With r²SCAN, we obtain for OsMoB4 (P-6m2) a conventional cell volume (Z = 1) of 55.26 Å³. With MACE-MPA-0 (machine-learned potential), we obtain for AlGa3Ba (I4mm) a conventional cell volume (10 atoms) of 233.2 Å³ and a volume per atom of 23.32 Å³. With PET-OMat-S (machine-learned potential), we obtain for ZrS (P4/nmm) a conventional cell volume of 72.31 Å³, a number of atoms in the cell of 4 and a volume per atom of 18.08 Å³. With MACE-MPA-0 (machine-learned potential), we obtain for HgAg2GeO4 (Ama2) a conventional cell volume (32 atoms) of 515.5 Å³. Calculations on Ta2NiO6 (Pbcn) with r2SCAN+U yield a conventional cell volume (Z = 4) of 401.8 Å³ and a volume per atom of 11.16 Å³. Calculations on SnVI4 (C2/m) with r2SCAN+U+rVV10 yield a conventional cell volume of 444.1 Å³ and a number of formula units Z of 2. Calculations on cubic ZrBaO3 with GGA-PBEsol yield a conventional cell volume of 73.07 Å³ and a number of atoms in the cell of 5. With HSE, we obtain for MoLiO3F (C2/m) a conventional cell volume (24 atoms) of 307.0 Å³. With GGA-PBEsol, we obtain for WNb2CN2 (P-6m2) a conventional cell volume (Z = 1) of 63.73 Å³. Calculations on Ga2MgSe2Te2 (C2) with r²SCAN yield a conventional cell volume (14 atoms) of 406.8 Å³. With PET-OMat-S (machine-learned potential), we obtain for PdCoZr4 (P4/mcc) a conventional cell volume (12 atoms) of 232.7 Å³ and a volume per atom of 19.40 Å³. With r2SCAN+rVV10, we obtain for Cr (Fm-3m) a conventional cell volume of 45.85 Å³ and a number of atoms in the cell of 4. With r²SCAN, we obtain for V2Ca4O9 (P-3c1) a conventional cell volume (Z = 2) of 373.5 Å³. Calculations on ordered ZnSiP0.5As1.5 (C2) with HSE yield a conventional cell volume of 334.6 Å³ and a number of atoms in the cell of 16. With r2SCAN+rVV10, we obtain for C5H8O5 (C2) a conventional cell volume of 623.5 Å³ and a number of formula units Z of 4. With r2SCAN+rVV10, we obtain for BiPbCa4F (Cmcm) a conventional cell volume of 767.2 Å³, a number of formula units Z of 4 and a volume per atom of 27.40 Å³. Calculations on AlKSiS4 (P422) with r²SCAN yield a conventional cell volume of 367.8 Å³, a number of formula units Z of 2 and a volume per atom of 26.27 Å³. Calculations on CoMn2Lu3Si3 (P4/nmm) with r²SCAN yield a conventional cell volume of 312.1 Å³, a number of atoms in the cell of 18 and a volume per atom of 17.34 Å³. Calculations on SnAlAgTe4 (I-4) with BEEF-vdW yield a conventional cell volume (14 atoms) of 496.4 Å³ and a volume per atom of 35.46 Å³. With OFR2, we obtain for ScCo2 (Fd-3m) a conventional cell volume of 315.4 Å³ and a number of atoms in the cell of 24. With r2SCAN+U, we obtain for FeZnO3 (P-1) a conventional cell volume of 100.8 Å³, a number of atoms in the cell of 10 and a volume per atom of 10.08 Å³. Calculations on SrRbCl2Br (P4/mbm) with r²SCAN yield a conventional cell volume of 354.5 Å³ and a number of atoms in the cell of 10. With GGA-PBEsol, we obtain for AgSO4 (I-4) a conventional cell volume of 167.3 Å³, a number of formula units Z of 2 and a volume per atom of 13.94 Å³. Calculations on CoSc2 (I4/mcm) with MACE-MPA-0 (a learned potential that was trained on PBE), at its own relaxed structure and not DFT's yield a conventional cell volume of 218.2 Å³ and a number of atoms in the cell of 12. With r²SCAN, we obtain for ZnMg5 (Amm2) a conventional cell volume of 249.6 Å³ and a number of atoms in the cell of 12. Calculations on AlInN2 (P4/mmm) with GGA-PBEsol yield a conventional cell volume of 42.75 Å³ and a number of formula units Z of 1. Calculations on CoIn2Li3O6 (C2/m) with GGA-PBEsol yield a conventional cell volume (24 atoms) of 239.5 Å³. Calculations on B2PN (Pmc21) with PET-OMAD-S (machine-learned potential) yield a conventional cell volume (8 atoms) of 68.79 Å³. With GGA-PBEsol, we obtain for AmO2 (Fm-3m) a conventional cell volume of 151.2 Å³ and a number of formula units Z of 4. Calculations on RaRbF6 (P3) with r2SCAN+SOC yield a conventional cell volume of 420.0 Å³ and a number of formula units Z of 3. With r²SCAN, we obtain for Mo4As5P (Cm) a conventional cell volume of 340.3 Å³ and a number of formula units Z of 2. With SevenNet-0+D3(BJ) (machine-learned potential), we obtain for NbScO4 (P21/c) a conventional cell volume (12 atoms) of 145.6 Å³.